Calculated properties

crystal  symmetry  theory  remark  average electron effective mass [m_e]
Hg2SbI2  #2  r2SCAN+D3(BJ)  doubtful  0.37